## CaLuCuSe2S (space group Cmcm)
r2SCAN + SOC results
split-off energy Δso: 0.11 eV
valence-band spin splitting: 0.00 meV
spin-splitting coefficient αVB: 0.00 eV Å
SOC-induced conduction-band spin splitting: 0.00 meV
spin-splitting parameter α of the conduction band: 0.00 eV Å

## C20H40CuN6O6 (space group P-1)
r2SCAN+rVV10 results
hole eff. mass (2° from [1−10]): 20 mₑ